At the r²SCAN+U level, monoclinic barium hexahydroxocuprate(II) in P21/c shows a nearest neighbours (O–H) of 0.97 Å, a nearest neighbours (Cu–O) of 1.96 Å and a nearest neighbours (Ba–O) of 2.66 Å.

At the r²SCAN level, AgPt<sub>4</sub>Y in F-43m, no. 216 shows a states at the Fermi level per eV per atom of its element (Y 4d) of 0.70, a states at the Fermi level per eV per atom of its element (Pt 5d) of 0.72 and a states at the Fermi level per eV per atom of its element (Ag 4d) of 0.027.

At the r²SCAN+rVV10 with HSE06 band edges level, a stannite Cu<sub>2</sub>CdSnTe<sub>4</sub>(101)/rhombohedral InF<sub>3</sub>(01-12) junction shows a valence offset (film less substrate) of 5.41 eV and a conduction offset (film less substrate) of -0.52 eV.

At the r²SCAN level, La4RuZn in C2/c shows an absorption of a small sphere in water (400 to 700 nm) of 18 μm²/μm³ and an absorption of a small sphere in water (700 to 1350 nm) of 6.5 μm²/μm³.

According to r²SCAN, SnRhY<sub>2</sub> in P4/mmm, no. 123 has a theoretical band gap of 0.00 eV.

According to LDA, WZr<sub>2</sub>Ge<sub>6</sub> in C222, no. 21 has a formation energy of -0.43 eV per atom.

At the r²SCAN level, GaCu<sub>2</sub>LaSi in I4mm, no. 107 shows a field gradient Vzz (La) of 3.74 ×10²¹ V/m², a field gradient's asymmetry (La) of 0.00, a quadrupole coupling size (La) of 18.6 MHz, a highest NQR line (La) of 3.99 MHz, a field gradient Vzz (Cu) of 1.32 ×10²¹ V/m² and a field gradient's asymmetry (Cu) of 0.67.

At the r²SCAN+U level, perovskite TiSmO<sub>3</sub> (temperature: 600 K) shows a frequency below which heat is carried (50%) of 63 cm-1 and a frequency below which heat is carried (90%) of 296 cm-1.

According to r²SCAN, AuY in Cmcm, no. 63 has a highest phonon frequency of 160 cm-1, a mean phonon frequency of 102 cm-1, a Debye temperature of the mean phonon frequency of 196 K, a widest phonon gap of 0 cm-1, a zero point energy of 19.0 meV/atom and an isochoric specific heat at 298 K of 0.171 J/(g K).

According to r²SCAN, Al<sub>2</sub>Co in Fddd, no. 70 has a mean interband ε2 from 800 to 2500 nm of 33.

According to r²SCAN, RuAuAl2 in P4/mmm has a unscreened plasma energy of free electrons of 5.66 eV, a least unscreened plasma energy over polarisations of 4.08 eV, a lowest plasmon of 20.18 eV, a plasmonic quality −ε1/ε2 at 633 nm of 0.33, a sunlight absorbed by an opaque piece of 43 % and a daylight through a 10 nm film of 39 %.

According to r²SCAN, Rh<sub>6</sub>MoTi in P4/mmm, no. 123 has a field gradient Vzz (Ti) of -0.21 ×10²¹ V/m², a field gradient's asymmetry (Ti) of 0.00, a quadrupole coupling size (Ti) of 1.23 MHz, a highest NQR line (Ti) of 0.264 MHz, a field gradient Vzz (Mo) of 0.54 ×10²¹ V/m² and a field gradient's asymmetry (Mo) of 0.00.